{"formula": "KNaSi2O5", "sg": "P21/c, No. 14", "case": "at 300 K", "xc": "r2SCAN meta-GGA", "size of cubic forces relative to harmonic forces in per cent for classical thermal motion": 14, "percentage of the inverse lifetime of heat-carrying phonons due to four-phonon collisions": 12, "coherence contribution to lattice thermal conductivity in percent": 19}
{"formula": "ordered Hg0.5Zn0.5S", "sg": "Pmn21, No. 31", "case": "at 300 K", "xc": "r2SCAN meta-GGA", "size of cubic forces relative to harmonic forces in per cent for classical thermal motion": 24, "percentage of the inverse lifetime of heat-carrying phonons due to four-phonon collisions": 31, "coherence contribution to lattice thermal conductivity in percent": 8}
{"formula": "Sr2Ca3Sb4", "sg": "P21/c, No. 14", "case": "at 600 K", "xc": "r²SCAN+rVV10", "size of cubic forces relative to harmonic forces in per cent for classical thermal motion": 28, "percentage of the inverse lifetime of heat-carrying phonons due to four-phonon collisions": 22, "coherence contribution to lattice thermal conductivity in percent": 34}
{"formula": "K2Zn2Si8O19", "sg": "C2", "case": "at 300 K", "xc": "r2SCAN meta-GGA", "size of cubic forces relative to harmonic forces in per cent for classical thermal motion": 13}